HSE06+SOC predicts that the Cd₀.₄₃₇₅Mg₀.₅₆₂₅S₀.₃₁₂₅Se₀.₆₈₇₅/MgSe₀.₈₁₂₅S₀.₁₈₇₅ interface (substrate: InP(001)) has a conduction band offset Ec(MgS₀.₁₈₇₅Se₀.₈₁₂₅) − Ec(Cd₀.₄₃₇₅Mg₀.₅₆₂₅S₀.₃₁₂₅Se₀.₆₈₇₅) of 0.642 eV, a valence band offset Ev(Cd₀.₄₃₇₅Mg₀.₅₆₂₅S₀.₃₁₂₅Se₀.₆₈₇₅) − Ev(MgS₀.₁₈₇₅Se₀.₈₁₂₅) of 0.360 eV, a calculated band gap Eg of Cd₀.₄₃₇₅Mg₀.₅₆₂₅S₀.₃₁₂₅Se₀.₆₈₇₅ of 2.604 eV and a calculated band gap Eg of MgSe0.8125S0.1875 of 3.606 eV. HSE06+SOC gives GaAs0.3125Sb0.6875/In0.6875Al0.3125As on InAs(001) a conduction band offset Ec(In₀.₆₈₇₅Al₀.₃₁₂₅As) − Ec(GaAs₀.₃₁₂₅Sb₀.₆₈₇₅) of -0.167 eV, a valence band offset Ev(GaAs₀.₃₁₂₅Sb₀.₆₈₇₅) − Ev(In₀.₆₈₇₅Al₀.₃₁₂₅As) of 0.564 eV, a calculated band gap Eg of GaAs₀.₃₁₂₅Sb₀.₆₈₇₅ of 0.353 eV and a calculated band gap Eg of In₀.₆₈₇₅Al₀.₃₁₂₅As of 0.749 eV. HSE06+SOC predicts that the Mg₀.₀₆₂₅Zn₀.₉₃₇₅Te/Cd₀.₈₁₂₅Zn₀.₁₈₇₅Se interface (substrate: GaSb(001)) has a conduction band offset Ec(Zn₀.₁₈₇₅Cd₀.₈₁₂₅Se) − Ec(Zn₀.₉₃₇₅Mg₀.₀₆₂₅Te) of -1.26 eV, a valence band offset Ev(Zn₀.₉₃₇₅Mg₀.₀₆₂₅Te) − Ev(Zn₀.₁₈₇₅Cd₀.₈₁₂₅Se) of 0.715 eV, a calculated band gap Eg of Mg0.0625Zn0.9375Te of 1.99 eV and a calculated band gap Eg of Cd0.8125Zn0.1875Se of 1.45 eV. HSE06+SOC gives the Al₀.₀₆₂₅Ga₀.₉₃₇₅As₀.₄₃₇₅Sb₀.₅₆₂₅/In₀.₃₇₅Ga₀.₆₂₅As₀.₅₆₂₅Sb₀.₄₃₇₅ interface (substrate: InP(001)) a conduction band offset Ec(In₀.₃₇₅Ga₀.₆₂₅As₀.₅₆₂₅Sb₀.₄₃₇₅) − Ec(Al₀.₀₆₂₅Ga₀.₉₃₇₅As₀.₄₃₇₅Sb₀.₅₆₂₅) of -0.290 eV, a valence band offset Ev(Al₀.₀₆₂₅Ga₀.₉₃₇₅As₀.₄₃₇₅Sb₀.₅₆₂₅) − Ev(In₀.₃₇₅Ga₀.₆₂₅As₀.₅₆₂₅Sb₀.₄₃₇₅) of -0.064 eV, a calculated band gap Eg of Al₀.₀₆₂₅Ga₀.₉₃₇₅As₀.₄₃₇₅Sb₀.₅₆₂₅ of 0.777 eV and a calculated band gap Eg of In₀.₃₇₅Ga₀.₆₂₅As₀.₅₆₂₅Sb₀.₄₃₇₅ of 0.423 eV. a dielectric-dependent hybrid+SOC gives the PbSnO₃/NaNbO₃ interface (substrate: GdScO₃(001)) (remark: this method failed a lab check: barrier for electrons) a conduction band offset Ec(NaNbO₃) − Ec(PbSnO₃) of -0.440 eV. HSE06+SOC predicts that the In₀.₄₃₇₅Al₀.₃₇₅Ga₀.₁₈₇₅As/GaSb₀.₃₁₂₅As₀.₆₈₇₅ interface (substrate: InP(001)) has a conduction band offset Ec(GaAs₀.₆₈₇₅Sb₀.₃₁₂₅) − Ec(In₀.₄₃₇₅Al₀.₃₇₅Ga₀.₁₈₇₅As) of -0.0388 eV, a valence band offset Ev(In₀.₄₃₇₅Al₀.₃₇₅Ga₀.₁₈₇₅As) − Ev(GaAs₀.₆₈₇₅Sb₀.₃₁₂₅) of -0.533 eV, a calculated band gap Eg of In₀.₄₃₇₅Al₀.₃₇₅Ga₀.₁₈₇₅As of 1.20 eV and a calculated band gap Eg of GaSb0.3125As0.6875 of 0.628 eV. HSE06+SOC predicts that the Mg₀.₃₁₂₅Hg₀.₆₈₇₅Se/ZnTe interface (substrate: ZnTe(110)) has a conduction band offset Ec(ZnTe) − Ec(Hg₀.₆₈₇₅Mg₀.₃₁₂₅Se) of 1.775 eV, a valence band offset Ev(Hg₀.₆₈₇₅Mg₀.₃₁₂₅Se) − Ev(ZnTe) of -0.505 eV, a calculated band gap Eg of Mg0.3125Hg0.6875Se of 0.719 eV and a calculated band gap Eg of ZnTe of 1.989 eV. HSE06+SOC predicts that the ZnSe/Zn₀.₆₈₇₅Mg₀.₃₁₂₅S₀.₀₆₂₅Se₀.₉₃₇₅ interface (substrate: ZnSe(001)) has a conduction band offset Ec(Zn₀.₆₈₇₅Mg₀.₃₁₂₅S₀.₀₆₂₅Se₀.₉₃₇₅) − Ec(ZnSe) of 0.034 eV, a valence band offset Ev(ZnSe) − Ev(Zn₀.₆₈₇₅Mg₀.₃₁₂₅S₀.₀₆₂₅Se₀.₉₃₇₅) of 0.268 eV, a calculated band gap Eg of ZnSe of 2.323 eV and a calculated band gap Eg of Zn₀.₆₈₇₅Mg₀.₃₁₂₅S₀.₀₆₂₅Se₀.₉₃₇₅ of 2.626 eV. HSE06+SOC predicts that the Ga₀.₃₇₅In₀.₆₂₅As/Al₀.₆₂₅Ga₀.₃₇₅As₀.₃₁₂₅Sb₀.₆₈₇₅ interface (substrate: InP(001)) has a conduction band offset Ec(Al₀.₆₂₅Ga₀.₃₇₅As₀.₃₁₂₅Sb₀.₆₈₇₅) − Ec(In₀.₆₂₅Ga₀.₃₇₅As) of 1.05 eV, a valence band offset Ev(In₀.₆₂₅Ga₀.₃₇₅As) − Ev(Al₀.₆₂₅Ga₀.₃₇₅As₀.₃₁₂₅Sb₀.₆₈₇₅) of -0.307 eV, a calculated band gap Eg of Ga0.375In0.625As of 0.536 eV and a calculated band gap Eg of Al₀.₆₂₅Ga₀.₃₇₅As₀.₃₁₂₅Sb₀.₆₈₇₅ of 1.28 eV. HSE06+SOC predicts that In0.6875Ga0.3125As/In0.875Al0.125As0.25P0.75 on In0.5Al0.5As(001) has a conduction band offset Ec(In₀.₈₇₅Al₀.₁₂₅As₀.₂₅P₀.₇₅) − Ec(In₀.₆₈₇₅Ga₀.₃₁₂₅As) of 0.463 eV, a valence band offset Ev(In₀.₆₈₇₅Ga₀.₃₁₂₅As) − Ev(In₀.₈₇₅Al₀.₁₂₅As₀.₂₅P₀.₇₅) of 0.418 eV, a calculated band gap Eg of In₀.₆₈₇₅Ga₀.₃₁₂₅As of 0.479 eV and a calculated band gap Eg of In₀.₈₇₅Al₀.₁₂₅As₀.₂₅P₀.₇₅ of 1.36 eV. HSE06+SOC gives the Ga₀.₅In₀.₅As/In₀.₃₇₅Al₀.₆₂₅As₀.₈₇₅Sb₀.₁₂₅ interface (substrate: InP(001)) a conduction band offset Ec(In₀.₃₇₅Al₀.₆₂₅As₀.₈₇₅Sb₀.₁₂₅) − Ec(In₀.₅Ga₀.₅As) of 0.636 eV, a valence band offset Ev(In₀.₅Ga₀.₅As) − Ev(In₀.₃₇₅Al₀.₆₂₅As₀.₈₇₅Sb₀.₁₂₅) of 0.109 eV, a calculated band gap Eg of Ga0.5In0.5As of 0.652 eV and a calculated band gap Eg of In₀.₃₇₅Al₀.₆₂₅As₀.₈₇₅Sb₀.₁₂₅ of 1.40 eV. HSE06+SOC predicts that InP/In0.8125Ga0.1875As0.375P0.625 on InP(110) has a conduction band offset Ec(In₀.₈₁₂₅Ga₀.₁₈₇₅As₀.₃₇₅P₀.₆₂₅) − Ec(InP) of -0.135 eV, a valence band offset Ev(InP) − Ev(In₀.₈₁₂₅Ga₀.₁₈₇₅As₀.₃₇₅P₀.₆₂₅) of -0.202 eV, a calculated band gap Eg of InP of 1.384 eV and a calculated band gap Eg of In₀.₈₁₂₅Ga₀.₁₈₇₅As₀.₃₇₅P₀.₆₂₅ of 1.047 eV.